DFT results

Q: What does r2SCAN give for Cu2 Ga1 In1 S4 (I4̄, tetragonal)?
A: The cell volume is 318.0 Å³, the number of formula units Z is 2 and the volume per atom is 19.87 Å³.

Q: What does rVV10 give for VWSe2Te2 (P-6m2)?
A: The volume of the unit cell is 142.8 Å³ and the number of formula units Z is 1.

Q: What does HSE06 give for CsAl2OF5 (I-4m2)?
A: The cell volume is 475.6 Å³ and the number of formula units Z is 4.

Q: What does r2SCAN give for CrRh5 (P4/mmm)?
A: The volume of the unit cell is 80.28 Å³, the number of formula units Z is 1 and the volume per atom is 13.38 Å³.